Calculated properties

1. Ge11Si (R3), neutral Ge monovacancy (site 6 of 7), Si-rich environment, 48 atoms per supercell: LAK (remark: doubtful: it includes the strain energy of another functional's geometry) formation energy 2.82 eV
2. Ag2SnSTe2 (Cmc2_1): PET-OMat-S (machine-learned potential) lowest optical phonon at the zone centre (negative if imaginary) 22.66 cm⁻¹, mean lattice thermal conductivity at 300 K 0.664 W/(m K), mean lattice thermal conductivity at 300 K with a single isotope of each element 0.666 W/(m K)
3. KAgInF6 (C2): DFT-r2SCAN effective density of valence states at 300 K 5.8e+20 per cm³, distance to the next valence band of its spin 1.04 eV, distance to the valence top of the other spin 0.31 eV
4. Hg2CdS3 (Cc): r²SCAN+rVV10 electron mass (at 5° from the normal to the ab plane) 0.058 m_e, electron mass (at 5° from a) 0.059 m_e, electron mass (along b) 0.060 m_e
5. CdGe11Se12 (Pmc2_1): r²SCAN+rVV10 density 5.36 g/cm³, cohesive energy 3.53 eV/atom
6. C6H11Cl13N2Zn6 (C2): r²SCAN+rVV10 shifted to the HSE06 gap onset of direct absorption at 1 per μm 5.60 eV, calculated onset above band gap 0.38 eV, onset of direct absorption at 10 per μm 5.93 eV, direct absorption at 589 nm 0.00 per μm, efficiency of an ideal solar cell 0.5 μm thick by direct absorption 0.0 %
7. DyPd2Si2 (I4/mmm): DFT-r2SCAN permittivity at 633 nm (ε1) -5.6, permittivity at 633 nm (ε2) 12
8. rutile-type nickelous fluoride: B3LYP lattice constant a 4.710 Å, lattice constant c 3.103 Å; vs measured: a = 4.651, c = 3.084 Å (tetragonal)
9. Ca3HfZr2N6 (C2/m), Ca on Zr's site: r²SCAN with HSE06 band edges (remark: further charges may be stable) transition level above valence band (0/-1) 0.00 eV, transition level below conduction band (0/-1) 1.41 eV, transition level above valence band (-1/-2) 0.01 eV, transition level below conduction band (-1/-2) 1.41 eV
10. TaFe (Pm-3m): DFT-r2SCAN colour CIELAB (L*) 78, colour CIELAB (a*) 1, colour CIELAB (b*) 0.00, colour CIELAB (C*) 1
11. La2MgPdO6 (P21/c), at 300 K: DFT-r2SCAN frequency below which heat is carried in 100 nm grains (50%) 64 cm-1, frequency below which heat is carried in 100 nm grains (90%) 272 cm-1
12. vanadium(IV) oxyfluoride (C2): r²SCAN+U mean field temperature 188 K, Curie Weiss temperature 52 K
13. Ba3Zn2As4 (C2/m), in the unit cell of Ba3Zn2P4: DFT-PBEsol lowest optical phonon at the zone centre (negative if imaginary) 66.92 cm⁻¹
14. B0.367Al0.633N (P6_3mc), chemically disordered alloy: DFT-r2SCAN mixing energy 240.8 meV/atom, interaction parameter 2.074 eV per shared site, density 3.36 g/cm³, volume above Vegard's law 1.3 %
15. FePd5 (Cmmm): DFT-PBEsol current weighted mean free path at 300 K 37 nm, currents spin polarisation towards the majority 75 %
16. MgCdS2 (Cm): DFT-r2SCAN shear modulus 19.0 GPa, Young's modulus 51.5 GPa, Poisson ratio 0.36, density 3.48 g/cm³, hydrostatic bulk modulus 59.9 GPa, universal anisotropy index 1.3
17. YIn3S6 (P21/m): r²SCAN shifted to the HSE06 gap refractive index at 589 nm (at 48° from c) 2.90, refractive index at 589 nm (along b) 2.98, refractive index at 589 nm (at 26° from a) 3.09
18. tribarium diantimonide (I-42d): r²SCAN+rVV10 electron density of states mass 0.45 m_e, effective density of conduction states at 300 K 7.7e+18 per cm³, distance to the next conduction band 0.38 eV, hole mass 0.71 m_e, hole density of states mass 1.1 m_e, effective density of valence states at 300 K 2.8e+19 per cm³
19. CaBiTi(PO4)3 (R3c): DFT-HSE06 calculated least direct gap 2.77 eV, calculated band gap with spin-orbit coupling 2.75 eV, calculated least direct gap with spin-orbit coupling 2.75 eV
20. In3GaBi4 (R-3m): MACE-MPA-0 (machine-learned potential) formation energy 0.07 eV/atom
21. Ca2CrNbO6 (I4/m): r²SCAN+U (remark: has imaginary modes; without LO-TO splitting) highest zone-center phonon frequency 840 cm-1
22. Fe2Pt2Ni3 (Cmmm): DFT-PBEsol volume 12.2 Å³/atom
23. HfSn2S4Se2 (C2/m), isolated sheet, 2-layer slab: BEEF-vdW cleavage energy 0.21 J/m2
24. CuPt-ordered In2AsP: DFT-HSE06 electronic permittivity 10.2, refractive index 3.20, birefringence 0.012, reflectance below the gap 0.274, electronic polarisability 19.3 Å³ per formula unit
25. ordered Hf0.5Ti0.5N (P4/mmm), at 300 kelvin: DFT-r2SCAN median free path (heat carriers) 87 nm, median speed (heat carriers) 2.9 km/s, median lifetime (heat carriers) 35 ps
26. a-B62C9N29 (3.236 g/cm3): r²SCAN+rVV10 (remark: a learned potential made the glass; the glass is under strong stress) Cahill-Pohl minimum thermal conductivity at 300 K 1.9 W/(m K), Cahill-Pohl minimum thermal conductivity at high temperature 5.6 W/(m K), longitudinal speed of sound 15.2 km/s, transverse speed of sound 9.26 km/s
27. FeSO4·2H2O (Pccn): r²SCAN+U (remark: has imaginary modes; without LO-TO splitting) highest zone-center phonon frequency 3769 cm-1
28. Sc4SbTe3 (I4/mmm): DFT-r2SCAN electron phonon coupling lambda 0.40, three lowest branches share of lambda 16 %, superconducting temperature 0.25 K, superconducting temperature anisotropic 0.72 K, superconducting temperature by McMillan's formula 0.29 K, superconducting temperature by Allen and Dynes formula 0.29 K
29. Cmc21 Si2N2O(110) on F-43m SiC(110): r²SCAN+rVV10 work of separation 2.14 J/m², shortest distance across 1.50 Å, interface dipole 0.00 eV
30. NbMnFeSn (F-43m): DFT-r2SCAN reflectance (450 nm) 51 %, reflectance (550 nm) 47 %, reflectance (633 nm) 53 %, reflectance (650 nm) 53 %
31. Na2LaNdSe4 (P2/m): r²SCAN+rVV10 mean electron effective mass 0.58 m_e
32. BaIn2O4 (Fd-3m): DFT-r2SCAN mean electron effective mass 0.32 m_e